DFT results

LiMn₂AsO₆ in P1, triclinic by r2SCAN+U → unit cell volume (Z = 2) 200.0 Å³, volume per atom 10.00 Å³
YZr₅Zn₆ in Immm, orthorhombic by PET-MAD-S 1.6 (machine-learned potential) → unit cell volume (Z = 2) 455.4 Å³, volume per atom 18.97 Å³
Mg₃SSeTe in P3m1, trigonal by PET-OMat-S (machine-learned potential) → cell volume 335.2 Å³, number of formula units Z 2
cubic aluminum antimonide by vdW-DF3-opt2 → unit cell volume 236.8 Å³, number of formula units Z 4
Ba₃PbS₄ in Pm-3m, cubic by optB88-vdW → volume of the conventional unit cell (Z = 1) 258.5 Å³
B₃Al₂P₃As₂ in Imm2, orthorhombic by PET-MAD-S 1.6 (machine-learned potential) → cell volume (20 atoms) 314.0 Å³
RhAgCu2 in Pmm2 by PBEsol → volume of the unit cell (8 atoms) 106.6 Å³
Li₂Ba₂ThS₅ in C2/m, monoclinic by r2SCAN+rVV10 → volume of the unit cell (20 atoms) 494.6 Å³
ordered Sr₀.₅Ca₁.₅AuZn₃ in Pm, monoclinic by r2SCAN → unit cell volume 259.3 Å³, number of atoms in the cell 12, volume per atom 21.61 Å³
ordered Sc₅Hf₀.₅Zr₀.₅Ag₄ in I4/mmm, tetragonal by r2SCAN → volume of the conventional unit cell 825.5 Å³, number of atoms in the cell 40
CoPt2Pd in R-3m by EAM (force field) → cell volume V (hexagonal axes, 12 atoms) 166.2 Å³
LiAg₃Cl₄ in P-43m, cubic by CHGNet 0.3.0 (machine-learned potential) → volume of the unit cell 208.7 Å³, number of formula units Z 1
ordered Ag₂Si₀.₅Ge₀.₅SeS₂ in Cm, monoclinic by r2SCAN → volume of the conventional unit cell (24 atoms) 552.8 Å³
ZrIr2Si in Cmcm by PBEsol → cell volume V (Z = 4) 245.2 Å³
RbAuC₂ in P4/mmm, tetragonal by PBEsol → cell volume (4 atoms) 102.9 Å³, volume per atom 25.73 Å³
Zr₅Ga in P4/mmm, tetragonal by MACE-MPA-0 (machine-learned potential) → cell volume V (6 atoms) 131.2 Å³
InGa₃AlP₅ in Cm, monoclinic by PET-OMat-S (machine-learned potential) → cell volume V 437.6 Å³, number of formula units Z 2, volume per atom 21.88 Å³
cubic pyrochlore Ca₂Os₂O₇ by r2SCAN → cell volume V 1083 Å³, number of atoms in the cell 88
MgPdGa in P-62m, hexagonal by PBEsol → cell volume V (9 atoms) 143.9 Å³
Ta3Sb in Pm-3n by PBE → cell volume 148.8 Å³, number of atoms in the cell 8, volume per atom 18.60 Å³
NbNi₂Rh₃Al₂ in P3m1, trigonal by PET-OMat-S (machine-learned potential) → unit cell volume 113.7 Å³, number of formula units Z 1
ReGa3 in P42/mnm by PET-OMat-S (machine-learned potential) → unit cell volume (16 atoms) 303.7 Å³, volume per atom 18.98 Å³
Sr₄ZnTl in P4/mmm, tetragonal by HSE06 → unit cell volume 241.5 Å³, number of atoms in the cell 6
hcp tin by r2SCAN → unit cell volume (2 atoms) 53.95 Å³